Formula, Space group, Case, Theory, Theoretical E_gap [eV], experimental value
WMoC, "P3m1, no. 156", -, PW91, 0.00, -
rhombohedral LAO, -, -, GW (G0W0 from r2SCAN), 6.03, band gap = 5.6 eV (perovskite)
BeZnS2, "P3m1, no. 156", -, rSCAN, 3.58, -
TlBrF4, "I4/mcm, no. 140", -, r2SCAN+rVV10, 3.19, -
CsAgTe, "Pnma, no. 62", -, HSE06+D3, 1.76, -
C2ON2, "Cmc21, no. 36", -, HSE06, 3.83, -
Cu3Cl4, "I-42m, no. 121", -, HSE06, 0.00, -
GaIn2As2Sb, I-4m2, -, r²SCAN, 0.00, -
zinc telluride, "F-43m, no. 216", (001)-plane biaxial strain: -1%, WC, 1.22, "unstrained ZnTe (cubic, F-43m): band gap = 2.26 eV (300 K)"
ordered Sr0.5Ca0.5Ga4, "Cmmm, no. 65", -, PBE, 0.00, -
zincblende gallium(III) phosphide, "F-43m, no. 216", P = 2 GPa, HSE06@PBE, 2.21, "GaP (zincblende, F-43m) at ambient pressure: band gap = 2.3 eV (300 K)"
CrVMoO6, "P42nm, no. 102", -, r²SCAN, 0.00, -
BeSiO3, R-3, -, HSE06, 8.19, -
LiCaAl3N4, I41/a, -, HSE06, 4.27, -
Li3TaS4, "P-43m, no. 215", -, TASK, 4.05, -
NaTl4ScO4, "I-4, no. 82", -, HSE06, 2.88, -